{"compound": "C18H38N4O7", "space_group": "C2, no. 5", "method": "r2SCAN+rVV10", "stiffness coefficient c11 [GPa]": 16.7, "stiffness coefficient c12 [GPa]": 9.0, "stiffness coefficient c13 [GPa]": 8.5, "stiffness coefficient c22 [GPa]": 19.5, "stiffness coefficient c23 [GPa]": 11.7, "stiffness coefficient c33 [GPa]": 33.5}
{"compound": "Mg8IrGa2", "space_group": "C2/m, no. 12", "method": "r²SCAN", "stiffness coefficient c11 [GPa]": 99.3, "stiffness coefficient c12 [GPa]": 16.5, "stiffness coefficient c13 [GPa]": 28.8, "stiffness coefficient c22 [GPa]": 118, "stiffness coefficient c23 [GPa]": 37.4, "stiffness coefficient c33 [GPa]": 102}
{"compound": "Ca5Pt2Sb", "space_group": "I4/mcm, no. 140", "method": "r²SCAN", "stiffness coefficient c11 [GPa]": 77.2, "stiffness coefficient c12 [GPa]": 34.1, "stiffness coefficient c13 [GPa]": 32.3, "stiffness coefficient c33 [GPa]": 47.9, "stiffness coefficient c44 [GPa]": 25.4, "stiffness coefficient c66 [GPa]": 25.6}
{"compound": "La2FePtO6", "space_group": "P-1, no. 2", "method": "r2SCAN+U", "stiffness coefficient c11 [GPa]": 227, "stiffness coefficient c12 [GPa]": 165, "stiffness coefficient c13 [GPa]": 103, "stiffness coefficient c22 [GPa]": 282, "stiffness coefficient c23 [GPa]": 121, "stiffness coefficient c33 [GPa]": 214}
{"compound": "T′-phase neodymium copper oxide", "method": "r²SCAN", "stiffness coefficient c11 [GPa]": 265, "stiffness coefficient c12 [GPa]": 158, "stiffness coefficient c13 [GPa]": 70.5, "stiffness coefficient c33 [GPa]": 242, "stiffness coefficient c44 [GPa]": 44.8, "stiffness coefficient c66 [GPa]": 127}
{"compound": "MgCu5Ga7", "space_group": "Imm2, no. 44", "method": "r²SCAN", "stiffness coefficient c44 [GPa]": 43.2, "stiffness coefficient c55 [GPa]": 44.1, "stiffness coefficient c66 [GPa]": 41.0}
{"compound": "Ba2TeO5", "space_group": "C2, no. 5", "method": "r²SCAN", "stiffness coefficient c44 [GPa]": 10.9, "stiffness coefficient c55 [GPa]": 19.2, "stiffness coefficient c66 [GPa]": 14.0, "stiffness coefficient c15 [GPa]": 1.8, "stiffness coefficient c25 [GPa]": 5.3, "stiffness coefficient c35 [GPa]": 12.7}
{"compound": "MnRhIr4", "space_group": "C2/m", "method": "r²SCAN", "stiffness coefficient c11 [GPa]": 556, "stiffness coefficient c12 [GPa]": 185, "stiffness coefficient c13 [GPa]": 149, "stiffness coefficient c22 [GPa]": 568, "stiffness coefficient c23 [GPa]": 155, "stiffness coefficient c33 [GPa]": 599}
{"compound": "CsUO2(SeO3)Cl", "space_group": "P2_1/c, no. 14", "method": "r²SCAN", "stiffness coefficient c11 [GPa]": 77.9, "stiffness coefficient c12 [GPa]": 7.7, "stiffness coefficient c13 [GPa]": 5.5, "stiffness coefficient c22 [GPa]": 22.8, "stiffness coefficient c23 [GPa]": 10.9, "stiffness coefficient c33 [GPa]": 12.6}
{"compound": "Y2Ir2Al", "space_group": "Immm", "method": "r²SCAN", "stiffness coefficient c44 [GPa]": 21.0, "stiffness coefficient c55 [GPa]": 36.4, "stiffness coefficient c66 [GPa]": 62.5}
{"compound": "SiTe2 (silicon ditelluride)", "space_group": "I-42d, no. 122", "method": "r2SCAN+rVV10", "stiffness coefficient c11 [GPa]": 40.0, "stiffness coefficient c12 [GPa]": -0.7, "stiffness coefficient c13 [GPa]": 20.8, "stiffness coefficient c33 [GPa]": 30.6, "stiffness coefficient c44 [GPa]": 24.1, "stiffness coefficient c66 [GPa]": 8.2}
{"compound": "Ca4AlSn3", "space_group": "I4/mcm, no. 140", "method": "r²SCAN", "stiffness coefficient c11 [GPa]": 72.7, "stiffness coefficient c12 [GPa]": 35.5, "stiffness coefficient c13 [GPa]": 21.7, "stiffness coefficient c33 [GPa]": 73.7, "stiffness coefficient c44 [GPa]": 18.5, "stiffness coefficient c66 [GPa]": 39.5}